When In4CdI6 [P4/mnc] is calculated with r²SCAN+rVV10, the dNN(Cd–I) is 2.88 Å and the dNN(In–I) is 3.40 Å.

When PuLaCaO6 [P-31c] is calculated with r²SCAN, the dNN(Pu–O) is 2.00 Å, the dNN(Ca–O) is 2.32 Å and the dNN(La–O) is 2.46 Å.

When V3Cr2Al [P4/mmm] is calculated with r²SCAN, the dNN(V–Cr) is 2.51 Å and the dNN(V–Al) is 2.68 Å.

When IrGd6Cl10 [P-1] is calculated with r²SCAN+rVV10, the dNN(Gd–Ir) is 2.64 Å and the dNN(Gd–Cl) is 2.67 Å.

We ran r²SCAN on Fe4HfMg [F-43m] and found that its dNN(Fe–Fe) is 2.45 Å, its dNN(Hf–Fe) is 2.90 Å and its dNN(Mg–Fe) is 2.90 Å.

We ran r²SCAN on Zn4AuLa2Si3 [P-4m2] and found that its dNN(Zn–Si) is 2.42 Å, its dNN(Au–Zn) is 2.55 Å and its dNN(La–Si) is 3.24 Å.

When Sc3NSe [Cmcm] is calculated with r²SCAN, the dNN(Sc–N) is 2.21 Å and the dNN(Sc–Se) is 2.75 Å.

When Ba2Zn3Ga5 [P-4m2] is calculated with r²SCAN, the dNN(Zn–Ga) is 2.62 Å, the dNN(Zn–Zn) is 2.62 Å, the dNN(Ga–Ga) is 2.68 Å and the dNN(Ba–Ga) is 3.42 Å.

When C8H10I2 [C2/c] is calculated with r²SCAN+rVV10, the dNN(C–H) is 1.08 Å, the dNN(C–C) is 1.33 Å and the dNN(C–I) is 2.09 Å.

We ran r²SCAN on IrCo5Nb2 [Amm2] and found that its dNN(Co–Co) is 2.50 Å, its dNN(Co–Ir) is 2.52 Å and its dNN(Nb–Co) is 2.56 Å.

We ran r²SCAN on In3Pd12Cr [P4/mmm] and found that its dNN(Cr–Pd) is 2.74 Å, its dNN(Pd–Pd) is 2.74 Å and its dNN(Pd–In) is 2.81 Å.

We ran r²SCAN on GaNb5 [Cmmm] and found that its dNN(Nb–Nb) is 2.78 Å and its dNN(Nb–Ga) is 2.82 Å.

When SrAu4In6 [I-42m] is calculated with r²SCAN, the dNN(Au–In) is 2.68 Å and the dNN(Sr–Au) is 3.17 Å.

When Zn2PdSrGe [Imm2] is calculated with r²SCAN, the dNN(Pd–Ge) is 2.52 Å, the dNN(Zn–Ge) is 2.53 Å, the dNN(Zn–Zn) is 2.56 Å and the dNN(Sr–Pd) is 3.28 Å.

When Sr2Pd6GeBi [C2/m] is calculated with r²SCAN, the dNN(Pd–Ge) is 2.46 Å, the dNN(Pd–Bi) is 2.71 Å and the dNN(Sr–Pd) is 3.19 Å.

We ran r²SCAN on PtCaO3 [R-3] and found that its dNN(Pt–O) is 2.02 Å and its dNN(Ca–O) is 2.23 Å.

We ran r²SCAN+U on Mo3MgSr6O14 [P1] and found that its dNN(Mo–O) is 1.87 Å, its dNN(Mg–O) is 2.00 Å and its dNN(Sr–O) is 2.32 Å.

We ran r²SCAN+rVV10 on NpLa3Cs4S8 [R-3m] and found that its dNN(Np–S) is 2.86 Å, its dNN(La–S) is 2.91 Å and its dNN(Cs–S) is 3.51 Å.

When Y2Zr2O7 [Fd-3m] is calculated with r²SCAN, the dNN(Zr–O) is 2.08 Å and the dNN(Y–O) is 2.27 Å.

We ran r²SCAN on In2Pt2IrSc5 [P4/mbm] and found that its dNN(Sc–Pt) is 2.67 Å, its dNN(Sc–Ir) is 2.78 Å and its dNN(Pt–In) is 3.06 Å.

When BiPm6O12 [R-3] is calculated with r²SCAN, the dNN(Bi–O) is 2.12 Å and the dNN(Pm–O) is 2.30 Å.

When Cu3Pt4Fe2 [C2/m] is calculated with r²SCAN, the dNN(Cu–Cu) is 2.58 Å, the dNN(Fe–Cu) is 2.59 Å, the dNN(Fe–Pt) is 2.60 Å and the dNN(Pt–Cu) is 2.60 Å.

We ran r²SCAN on AlInV4C2 [P-6m2] and found that its dNN(V–C) is 2.01 Å, its dNN(V–Al) is 2.74 Å and its dNN(V–In) is 2.90 Å.

We ran r²SCAN on In8CoTm2 [P4/mmm] and found that its dNN(Co–In) is 2.69 Å, its dNN(In–In) is 2.87 Å and its dNN(Tm–In) is 3.19 Å.

We ran r²SCAN on Ga3Y10As3 [P-62m] and found that its dNN(Y–As) is 2.91 Å and its dNN(Y–Ga) is 2.93 Å.

When Sr2PaNpS6 [P21/c] is calculated with r²SCAN+rVV10, the dNN(Pa–S) is 2.63 Å, the dNN(Np–S) is 2.77 Å and the dNN(Sr–S) is 2.97 Å.

When AuCa4 [Pm-3m] is calculated with r²SCAN, the dNN(Ca–Au) is 2.90 Å and the dNN(Ca–Ca) is 4.10 Å.

We ran r²SCAN on Sr2GaSn [P21/m] and found that its dNN(Ga–Sn) is 2.81 Å and its dNN(Sr–Ga) is 3.38 Å.

We ran r²SCAN+rVV10 on C25H20Cl4O8S4Si [I-4] and found that its dNN(H–C) is 1.08 Å, its dNN(C–O) is 1.36 Å, its dNN(C–C) is 1.37 Å, its dNN(C–S) is 1.71 Å, its dNN(C–Cl) is 1.78 Å and its dNN(Si–C) is 1.84 Å.

When SnGe3Br8 [R-3m] is calculated with r²SCAN+rVV10, the dNN(Ge–Br) is 2.82 Å and the dNN(Sn–Br) is 2.96 Å.

We ran r²SCAN on SnGaRbF6 [P3] and found that its dNN(Ga–F) is 1.85 Å, its dNN(Sn–F) is 2.24 Å and its dNN(Rb–F) is 2.79 Å.

We ran r²SCAN on IrMn2Si [I-4m2] and found that its dNN(Mn–Ir) is 2.62 Å, its dNN(Mn–Mn) is 2.62 Å and its dNN(Mn–Si) is 2.62 Å.